Simulation summary

r2SCAN meta-GGA run on Ta3Pt4 (I4/mmm) finished: unit cell volume (14 atoms) = 230.6 Å³
PBE+U run on Na2CrNiO4 (Imma, #74) finished: unit cell volume (Z = 4) = 334.4 Å³
r²SCAN+D3(BJ)-ATM run on Pt3Cu2 (R-3m, #166) finished: unit cell volume (hexagonal axes, Z = 3) = 208.4 Å³
HSE06 hybrid DFT run on Hg2TeI2 (Cc, #9) finished: unit cell volume (20 atoms) = 833.6 Å³
r2SCAN meta-GGA run on ordered PbSnSTe0.5Se0.5 (C2/m, #12) (remark: doubtful: the cells may differ in a second way, such as a distortion that only some of them made, so their differences needn't come from the stated change) finished: unit cell volume = 919.7 Å³, number of atoms in the cell = 32
r²SCAN+rVV10 run on NaOH·H2O (Pbca, #61) finished: unit cell volume = 414.7 Å³, number of formula units Z = 8
r2SCAN meta-GGA run on Sn2CGe (Pmn21) finished: unit cell volume (8 atoms) = 173.0 Å³
PET-OMat-S (machine-learned potential) run on Y3TeS2 (P-3m1, #164) finished: unit cell volume = 142.2 Å³, number of atoms in the cell = 6